Calculated properties

Compound; Space group; Case; Method; Vibrational free energy F_vib at T = 300 K (SCPH, r²SCAN-corrected ML potential) [meV/atom]; Vibrational entropy at 300 K by SCPH in a potential corrected to r2SCAN [J/(mol K)]; SCPH anharmonicity σ at T = 300 K excluding zero-point fluctuations (interatomic potential corrected to the r2SCAN level)
Ba3TaCuAs4; Pnma; temperature: 300; self-consistent phonons (a learned potential corrected by r2SCAN, on DFT's structure as the potential relaxed it when warm); -55.3; 391.5; 0.22